DFT results

We ran DFT (r2SCAN) on Ba2RhPt4Sb3 in P-4m2 and found that its unit-cell volume is 233.4 Å³ and its number of atoms in the cell is 10.

We ran DFT (r2SCAN) on CuPbS$_{2}$ in P4/mmm and found that its cell volume is 81.95 Å³ and its number of formula units Z is 1.

We ran DFT (r2SCAN) on TiHfSr$_{4}$O$_{8}$ in C2/m and found that its conventional cell volume is 402.6 Å³, its number of formula units Z is 2 and its volume per atom is 14.38 Å³.

We ran r2SCAN+rVV10 on BiSiTe$_{3}$ in R$\bar{3}$ and found that its cell volume V (hexagonal axes, 30 atoms) is 1012 Å³ and its volume per atom is 33.74 Å³.

We ran DFT-PBEsol on Ba8Ir4Al3Ga in R3m and found that its volume of the unit cell (hexagonal axes) is 1695 Å³ and its number of formula units Z is 3.

We ran HISS on SnHgCu$_{2}$Se$_{2}$STe in Cm and found that its unit cell volume (16 atoms) is 399.4 Å³.

We ran r2SCAN+U on FeMgGe$_{2}$O$_{6}$ in C2/c and found that its volume of the conventional unit cell is 446.0 Å³ and its number of formula units Z is 4.

We ran hybrid DFT (HSE06) on FeTiAs in P$\bar{6}$2m and found that its unit cell volume is 117.2 Å³ and its number of formula units Z is 3.

We ran DFT (r2SCAN) on Co$_{5}$V$_{4}$Mg in P4/mmm and found that its unit cell volume (Z = 1) is 123.8 Å³.

We ran DFT (r2SCAN) on Sc$_{3}$CuO$_{6}$ in Imma and found that its unit-cell volume is 461.2 Å³ and its number of formula units Z is 4.

When K2PtO2 in Cmc21 is calculated with SevenNet-0 (machine-learned potential), the unit cell volume (Z = 4) is 353.2 Å³.

When OsRuLaGe$_{2}$ in I$\bar{4}$m2 is calculated with r2SCAN+rVV10, the unit-cell volume (10 atoms) is 186.5 Å³.